Computed values

KGd5S6 [C2/m] by r²SCAN → shear modulus 49 GPa, Young's modulus 122 GPa
LiZnSbO4 [Imma] by r2SCAN+rVV10 → shear modulus 58 GPa, Young's modulus 153 GPa
TbOH [F-43m] by GGA-PBE → shear modulus 74 GPa, Young's modulus 186 GPa
Cs2HgSnPo4 [I-42m] by r2SCAN+rVV10 → shear modulus 8.2 GPa, Young's modulus 21.3 GPa
Rh3Pd3Sn2Ge [P-62m] by r²SCAN → shear modulus 40 GPa, Young's modulus 112 GPa
NaSbF6 [R-3, No. 148] by r²SCAN → shear modulus 9 GPa, Young's modulus 21 GPa
rock-salt CsF [Fm-3m] by r²SCAN → shear modulus 11 GPa, Young's modulus 28 GPa [lab value: shear modulus = 9.61 GPa (NaCl structure, polycrystal, 298 K, Voigt-Reuss-Hill average of single-crystal constants, from single-crystal elastic constants), Young's modulus = 25.41 GPa (NaCl structure, polycrystal, 298 K, Voigt-Reuss-Hill average of single-crystal constants, from single-crystal elastic constants)]
Cs2Te2 [Pbam, No. 55] by r2SCAN+rVV10 → shear modulus 10 GPa, Young's modulus 25 GPa
CsPb2ScO6 [P-31m] by r2SCAN+rVV10 → shear modulus 20 GPa, Young's modulus 52 GPa
Laves phase Mg2Cu3Si by r²SCAN → shear modulus 73 GPa, Young's modulus 178 GPa
LiGe [I41/a] by r²SCAN → shear modulus 28 GPa, Young's modulus 70 GPa
Na3Y(BO3)2 [Pnma, No. 62] by r²SCAN → shear modulus 33.4 GPa, Young's modulus 86.6 GPa
Rh3Tl4In2 [I4/mcm, No. 140] by r²SCAN → shear modulus 33 GPa, Young's modulus 87 GPa
YZnSn [P63/mmc] by r²SCAN → shear modulus 49 GPa, Young's modulus 119 GPa
Hg2SnSe4 [Pmn21, No. 31] by r2SCAN+rVV10 → shear modulus 13.6 GPa, Young's modulus 35.5 GPa
UB2O6 [C2, No. 5] by r2SCAN+rVV10 → shear modulus 37.1 GPa, Young's modulus 91.1 GPa
monoclinic CoGe [C2/m, No. 12] by r²SCAN → shear modulus 95.7 GPa, Young's modulus 241 GPa
Ba2Os2Ir2B [Imm2] by r²SCAN → shear modulus 31 GPa, Young's modulus 86 GPa
Cd3(AsO4)2 [C2/m, No. 12] by r²SCAN → shear modulus 26 GPa, Young's modulus 70 GPa
Ti3Ni3Sb4 [I-43d, No. 220] by r2SCAN+rVV10 → shear modulus 47 GPa, Young's modulus 126 GPa
GdRu2 [P63/mmc] by r²SCAN → shear modulus 27 GPa, Young's modulus 77 GPa
NiAs-type IrSb by r²SCAN → shear modulus 67 GPa, Young's modulus 179 GPa
TiBeGe [I4/mmm, No. 139] by r²SCAN → shear modulus 77 GPa, Young's modulus 193 GPa
Ti2CoIr [Fm-3m, No. 225] by r²SCAN → shear modulus 87 GPa, Young's modulus 229 GPa